[MS1] NbIr2Ga [I4/mmm]: mean atomic volume = 15 Å^3/atom
[r2SCAN] Ca3Pt4Si2 [C2/m, no. 12]: zz component of the Si electric-field-gradient tensor in its principal axis system = 3.17 ×10²¹ V/m², Si-site field-gradient asymmetry parameter = 0.73
[r2SCAN] Sr5Ge4 [C2/m, no. 12]: average net Bader charge per Sr atom = 1.28 e, average net Bader charge per Ge atom = -1.60 e
[r²SCAN+D4] La2HPO2 [Imm2, no. 44]: D_calc = 5.42 g cm⁻³, decomposition energy ΔEd (compound minus competing phases) = 23 meV per atom